Simulation summary

Calculations on a neutral Sc vacancy in ScPdZn4 (F-43m) (24-atom cell, from the pure elements) with PBEsol yield an E$_f$ of 1.22 eV.
Calculations on a neutral silicon vacancy in Ti3P-type Nb$_3$Si (Si-rich) with r²SCAN yield an E$_f$ of 4.23 eV.
With r²SCAN, we obtain for a neutral iron vacancy in Ti$_2$FeCo$_3$Sn$_2$ (Pn$\bar{3}$m) (Fe-rich) an E$_f$ of -0.14 eV.
Calculations on a neutral oxygen vacancy in Li$_2$Ta$_4$O$_{11}$ (R$\bar{3}$c) (Wyckoff 12c, x = 0, y = 0, z = 0.09, oxygen-rich) with r²SCAN yield an E$_f$ of 5.00 eV.
Calculations on neutral interstitial calcium in ordered Sr$_{0.25}$Ca$_{0.75}$Au (P4/mmm) (supercell size: 32 atoms, reference: pure elements) with HSE06 (remark: doubtful: it includes the strain energy of another functional's geometry) yield an E$_f$ of 3.07 eV.
With MACE-MPA-0 (machine-learned potential), we obtain for neutral magnesium on the palladium site (site 1 of 4) in Mg$_2$Pd$_9$Au (P4/mmm) (supercell size: 24 atoms, reference: pure elements) an E$_f$ of -1.92 eV.
Calculations on a neutral indium vacancy in EuAuIn (Pnma) (In-rich) with r²SCAN yield an E$_f$ of 1.61 eV.
With r2SCAN+rVV10, we obtain for a neutral gallium vacancy in FeCoGaSi (F$\bar{4}$3m) (supercell size: 32 atoms, reference: pure elements) an E$_f$ of 0.52 eV.
Calculations on a neutral magnesium vacancy in Mg$_6$Pt (Cmcm) (Mg-rich) with r²SCAN yield an E$_f$ of 1.00 eV.
Calculations on a neutral C vacancy (site 2 of 3) in Zr4V2C3N3 (P3m1) (36-atom cell, from the pure elements) with TM (remark: doubtful: it includes the strain energy of another functional's geometry) yield an E$_f$ of 1.48 eV.
With BEEF-vdW, we obtain for neutral interstitial iridium in Ca$_2$IrPd$_3$Ga$_4$ (P$\bar{4}$m2) (supercell size: 30 atoms, reference: pure elements) (remark: doubtful: it includes the strain energy of another functional's geometry) an E$_f$ of 1.35 eV.
Calculations on a neutral tantalum vacancy in Ta$_{49}$Ni$_{11}$Si$_{12}$ (P422) (Ta-rich) with r²SCAN yield an E$_f$ of 0.15 eV.